Simulation summary

| crystal | space group | method | mean Bader basin volume (Al) [Å³] | mean Bader basin volume (Ti) [Å³] | mean Bader basin volume (Cl) [Å³] |
|---|---|---|---|---|---|
| Al2TiCl8 | P21/c | r²SCAN+U+rVV10 | 4.6 | 12.2 | 32.6 |